Computed values

Calculations on Ni2TeS2 [P1] with r²SCAN+rVV10 yield a density of 5.68 g/cm³, an energy above competing phases of 47 meV/atom, a cohesive energy of 4.08 eV/atom and a states at Fermi level of 0.42 per eV per atom.

Measurements on TlCuS2 (I-42d) find a density of 6.32 g/cm³ (chalcopyrite). With r²SCAN+rVV10, we obtain for chalcopyrite TlCuS$_2$ a density of 6.28 g/cm³, an energy above competing phases of 3 meV/atom, a cohesive energy of 3.47 eV/atom and a states at Fermi level of 0.02 per eV per atom.

Calculations on amorphous Al49P30B21 oxide with r²SCAN+rVV10 (remark: a learned potential made the glass) yield a density of 2.522 g/cm³, a Young's modulus of 69.252 GPa, a mean coordination of the cations of 3.968, a mean bond length of 1.638 Å and a formation energy of -2.800 eV/atom.

As measured, SiO2 (P42/mnm) has a density of 4.29 g/cm³ (stishovite (rutile structure), 298 K) and a cohesive energy of 1809.7 kJ/mol (stishovite, 298 K, enthalpy of atomisation from thermochemical data). With r²SCAN, we obtain for stishovite (silica) [P4$_2$/mnm] a density of 4.27 g/cm³, an energy above competing phases of 143 meV/atom and a cohesive energy of 6.33 eV/atom.

Calculations on SnTaNbO$_6$ [Cc] with r²SCAN yield a density of 6.93 g/cm³, an energy above competing phases of -1 meV/atom and a cohesive energy of 6.52 eV/atom.

Calculations on Sc2Zn15Al2 [R-3m] with r²SCAN yield a density of 6.51 g/cm³, an energy above competing phases of 8 meV/atom, a cohesive energy of 2.16 eV/atom and a states at Fermi level of 0.19 per eV per atom.

Calculations on Ni$_2$PdPtSi$_2$ [P4mm] (superlattice, 1/1 stacking) with r²SCAN yield a density of 10.43 g/cm³, a mean distance to the nearest neighbour of 2.320 Å, a lattice constant a of 3.544 Å, a lattice constant c of 6.025 Å, a mean distance from Pd to its 13 nearest neighbours of 2.775 Å and a mean distance from Pt to its 13 nearest neighbours of 2.773 Å.

Calculations on sodium tetratungstate [P$\bar{1}$] (spin-unpolarized) with r²SCAN yield a density of 6.27 g/cm³ and a cohesive energy of 6.07 eV/atom.

Calculations on rubidium hexafluorogermanate [P4$_2$/mnm] with r²SCAN yield a density of 2.90 g/cm³, an energy above competing phases of 56 meV/atom and a cohesive energy of 4.13 eV/atom.

With r²SCAN, we obtain for Ag$_2$AlF$_6$ [Pnnn] a density of 4.83 g/cm³ and a cohesive energy of 4.00 eV/atom.

With r²SCAN+rVV10, we obtain for glassy (SnO$_2$)$_{0.541}$(ZnO)$_{0.354}$(In$_2$O$_3$)$_{0.105}$ (remark: a learned potential made the glass) a density of 6.323 g/cm³, a Young's modulus of 111.511 GPa, a mean coordination of the cations of 5.339, a mean bond length of 2.072 Å and a formation energy of -1.707 eV/atom.

Calculations on Co$_2$Ir [P$\bar{3}$m1] with r²SCAN yield a density of 14.05 g/cm³, a cohesive energy of 5.44 eV/atom and a states at Fermi level of 0.90 per eV per atom.

With r²SCAN, we obtain for CdAlBiTe [R3m] a density of 5.89 g/cm³, an energy above competing phases of 2 meV/atom and a cohesive energy of 2.59 eV/atom.

With r²SCAN, we obtain for Au$_4$Ga$_3$Sb [I4/mmm] a density of 11.45 g/cm³, a mean distance to the nearest neighbour of 2.661 Å, a lattice constant a of 5.468 Å, a lattice constant c of 10.85 Å and a mean distance from the Ga site to its 6 nearest neighbours of 2.713 Å.

Calculations on YMgAg [P$\bar{6}$2m] with r²SCAN yield a density of 5.21 g/cm³, an energy above competing phases of -23 meV/atom, a cohesive energy of 3.19 eV/atom and a states at Fermi level of 0.81 per eV per atom.

With r²SCAN, we obtain for PdPbF$_6$ [R$\bar{3}$] ((0001) biaxial strain, ε = -2%) a density of 5.886 g/cm³, a mean distance to the nearest neighbour of 1.985 Å, a shortest distance from Pb to its first shell of neighbours of 2.459 Å and a longest distance from Pb to its first shell of neighbours of 2.459 Å.

With r²SCAN+rVV10, we obtain for Au$_2$InBi$_2$ [P6$_3$/mmc] a density of 11.93 g/cm³, an energy above competing phases of 92 meV/atom, a cohesive energy of 3.09 eV/atom and a states at Fermi level of 0.37 per eV per atom.

Calculations on Sc$_3$O$_4$Cl [Cmcm] with r²SCAN yield a density of 3.53 g/cm³, an energy above competing phases of 25 meV/atom and a cohesive energy of 6.69 eV/atom.

Calculations on NiGaTe2 [P3m1] with r²SCAN+rVV10 yield a density of 6.70 g/cm³, an energy above competing phases of 54 meV/atom, a cohesive energy of 3.52 eV/atom and a states at Fermi level of 0.34 per eV per atom.

With r²SCAN+rVV10, we obtain for amorphous In38Zn35Ga27 oxide (remark: a learned potential made the glass) a density of 6.043 g/cm³, a Young's modulus of 99.148 GPa, a mean coordination of the cations of 4.795, a mean bond length of 2.034 Å and a formation energy of -1.770 eV/atom.

Calculations on glassy (SiO$_2$)$_{0.727}$(B$_2$O$_3$)$_{0.133}$(Al$_2$O$_3$)$_{0.079}$(ZrO$_2$)$_{0.061}$ with r²SCAN+rVV10 (remark: a learned potential made the glass) yield a density of 2.325 g/cm³, a Young's modulus of 52.489 GPa, a mean coordination of the cations of 3.852, a mean bond length of 1.620 Å and a formation energy of -2.913 eV/atom.

With r²SCAN, we obtain for KMo$_4$C$_{14}$S$_8$ [P3] a density of 3.21 g/cm³, an energy above competing phases of 22 meV/atom, a cohesive energy of 6.16 eV/atom and a states at Fermi level of 0.12 per eV per atom.

With r²SCAN, we obtain for LaCuW$_2$O$_8$ [P$\bar{1}$] a density of 7.10 g/cm³, an energy above competing phases of 13 meV/atom and a cohesive energy of 6.34 eV/atom.

Calculations on GdScO$_2$ [R$\bar{3}$m] with GGA-PBEsol yield a density of 5.730 g/cm³, a mean distance to the nearest neighbour of 2.072 Å, a lattice constant a of 3.598 Å, a lattice constant c of 18.16 Å and a mean distance from the Gd site to its 6 nearest neighbours of 2.322 Å.